DFT results

Calculations on tetragonal Rb4Ca3F10 (I4/mmm, #139) with r2SCAN with spin–orbit coupling yield a valence-band spin splitting of 0.00 meV, a valence-band spin-splitting strength αv of 0.00 eV Å, a spin splitting ΔCB of 0.00 meV and a conduction band spin splitting parameter αc of 0.00 eV Å.
Calculations on orthorhombic Pb2OBrF (Cmme, #67) with r2SCAN with spin–orbit coupling yield a valence-band spin splitting of 0.00 meV, a valence-band spin-splitting strength αv of 0.00 eV Å, a spin splitting ΔCB of 0.00 meV and a conduction band spin splitting parameter αc of 0.00 eV Å.
Calculations on tetragonal Fr2CuCl5 (I4mm, #107) with r2SCAN with spin–orbit coupling yield a valence-band spin splitting of 3 meV, a valence-band spin-splitting strength αv of 0.05 eV Å and a spin splitting ΔCB of 1 meV.
With r2SCAN with spin–orbit coupling, we obtain for BaSrTaN3 (C2/c) a valence-band spin splitting of 0.00 meV, a valence-band spin-splitting strength αv of 0.00 eV Å, a spin splitting ΔCB of 0.00 meV and a conduction band spin splitting parameter αc of 0.00 eV Å.
Calculations on C7H7N3O2S (P-1) with r2SCAN with spin–orbit coupling yield a valence-band spin splitting of 0.00 meV, a valence-band spin-splitting strength αv of 0.00 eV Å, a spin splitting ΔCB of 0.00 meV and a conduction band spin splitting parameter αc of 0.00 eV Å.
With r2SCAN with spin–orbit coupling, we obtain for orthorhombic Au4BrCl3 (Cmm2, #35) a valence-band spin splitting of 6 meV, a valence-band spin-splitting strength αv of 0.14 eV Å and a spin splitting ΔCB of 0.00 meV.
Calculations on Cs3In5Ga4 (I-4m2) with r2SCAN with spin–orbit coupling yield a valence-band spin splitting of 22 meV and a spin splitting ΔCB of 11 meV.
With r2SCAN with spin–orbit coupling, we obtain for orthorhombic SrCuScTe2Se (Cmcm, #63) a valence-band spin splitting of 0.00 meV, a valence-band spin-splitting strength αv of 0.00 eV Å, a spin splitting ΔCB of 0.00 meV and a conduction band spin splitting parameter αc of 0.00 eV Å.
Calculations on tetragonal Ac2NHTe (I-4m2, #119) with r2SCAN with spin–orbit coupling yield a valence-band spin splitting of 69 meV and a spin splitting ΔCB of 0.00 meV.
With r2SCAN with spin–orbit coupling, we obtain for orthorhombic BaSrPb2Br8 (Pmmm, #47) a valence-band spin splitting of 0.00 meV, a valence-band spin-splitting strength αv of 0.00 eV Å, a spin splitting ΔCB of 0.00 meV and a conduction band spin splitting parameter αc of 0.00 eV Å.
Calculations on monoclinic Li3ScRh2O6 (C2/m, #12) with r2SCAN with spin–orbit coupling yield a valence-band spin splitting of 0.00 meV, a valence-band spin-splitting strength αv of 0.00 eV Å, a spin splitting ΔCB of 0.00 meV and a conduction band spin splitting parameter αc of 0.00 eV Å.
Calculations on rhombohedral Ba6P3N (R-3, #148) with r2SCAN with spin–orbit coupling yield a valence-band spin splitting of 0.00 meV, a valence-band spin-splitting strength αv of 0.00 eV Å, a spin splitting ΔCB of 0.00 meV and a conduction band spin splitting parameter αc of 0.00 eV Å.
With r2SCAN with spin–orbit coupling, we obtain for monoclinic YGeF7 (P21, #4) a valence-band spin splitting of 2 meV and a spin splitting ΔCB of 0.00 meV.
With r2SCAN with spin–orbit coupling, we obtain for rhombohedral La3O3Se (R-3, #148) a valence-band spin splitting of 0.00 meV, a valence-band spin-splitting strength αv of 0.00 eV Å, a spin splitting ΔCB of 0.00 meV and a conduction band spin splitting parameter αc of 0.00 eV Å.
Calculations on GeSe (I4/m) with r2SCAN with spin–orbit coupling yield a valence-band spin splitting of 0.00 meV, a valence-band spin-splitting strength αv of 0.00 eV Å, a spin splitting ΔCB of 0.00 meV and a conduction band spin splitting parameter αc of 0.00 eV Å.
Calculations on monoclinic K3RhCl6 (P21/c, #14) with r2SCAN with spin–orbit coupling yield a valence-band spin splitting of 0.00 meV, a valence-band spin-splitting strength αv of 0.00 eV Å, a spin splitting ΔCB of 0.00 meV and a conduction band spin splitting parameter αc of 0.00 eV Å.